Simulation summary

When BaPdAl2Sn (P4/nmm) is calculated with r²SCAN+rVV10, the volume of the conventional unit cell (10 atoms) is 237.1 Å³. When SrLa2O4 (Pnma) is calculated with r²SCAN, the conventional cell volume (28 atoms) is 466.5 Å³. When ordered ZrS0.25Se0.25Te1.5 (P3m1) is calculated with rev-vdW-DF2, the volume of the unit cell (12 atoms) is 342.9 Å³. When Ag7Sn3 (C2/m) is calculated with HSE, the volume of the unit cell (Z = 2) is 393.4 Å³ and the volume per atom is 19.67 Å³. We ran vdW-DF-cx on Heusler LuCu2In and found that its cell volume is 270.5 Å³ and its number of formula units Z is 4. We ran r²SCAN on Ag3F2 (I4/mmm) and found that its volume of the conventional unit cell is 139.8 Å³, its number of atoms in the cell is 10 and its volume per atom is 13.98 Å³. When ordered Hf0.5Ti0.5SSe (P2/m) is calculated with rVV10, the unit cell volume (6 atoms) is 136.1 Å³. When GaSb (Pa-3) is calculated with GGA-PBEsol, the unit-cell volume is 415.8 Å³ and the number of atoms in the cell is 16. We ran optB88-vdW on Lu3N2 (P-3m1) and found that its conventional cell volume (5 atoms) is 82.04 Å³. When ZrPd2Au2 (C2/m) is calculated with r²SCAN, the volume of the unit cell is 338.8 Å³ and the number of formula units Z is 4. When α-elemental tin is calculated with MACE-MPA-0 (machine-learned potential), the cell volume V is 286.4 Å³ and the number of atoms in the cell is 8. When C10H16N2O3Te4 (C2/c) is calculated with HSE06+D3(BJ), the volume of the conventional unit cell is 1768 Å³ and the number of formula units Z is 4. When La3Si2 (P4/mbm) is calculated with GGA-PBEsol, the unit-cell volume (Z = 2) is 267.7 Å³. We ran PBE+U on diiron trioxide (C2/m) and found that its volume of the unit cell is 228.8 Å³ and its number of atoms in the cell is 20. When SiGeN2O (P21) is calculated with SevenNet-l3i5 (machine-learned potential), the volume of the conventional unit cell is 131.4 Å³, the number of atoms in the cell is 10 and the volume per atom is 13.14 Å³. When KTl2BSe3 (P2_1/m) is calculated with r²SCAN+rVV10, the unit cell volume is 384.7 Å³ and the number of formula units Z is 2. We ran r²SCAN on LiYSiO4 (P2_1/c) and found that its unit cell volume (Z = 4) is 334.0 Å³ and its volume per atom is 11.93 Å³. When ZrSi7C8 (Pm) is calculated with GGA-PBE, the cell volume is 180.0 Å³ and the number of atoms in the cell is 16. When Mn4OsIrPd4 (Amm2) is calculated with r²SCAN, the unit cell volume (Z = 2) is 285.8 Å³. We ran r²SCAN+D3(BJ) on CdTeMoO6 (P-42_1m) and found that its cell volume (18 atoms) is 249.9 Å³ and its volume per atom is 13.88 Å³. When KGa2PaBr8 (P2/m) is calculated with r²SCAN+rVV10, the volume of the conventional unit cell (12 atoms) is 441.5 Å³ and the volume per atom is 36.79 Å³. When delta-TaN (Fm-3m) is calculated with rSCAN, the cell volume V (8 atoms) is 84.71 Å³. We ran r²SCAN+rVV10 on Pd3Sn (I4/mmm) and found that its volume of the conventional unit cell (8 atoms) is 126.3 Å³. When Ti3SiSe8 (C2/m) is calculated with GGA-PBEsol, the volume of the conventional unit cell is 493.8 Å³ and the number of formula units Z is 2.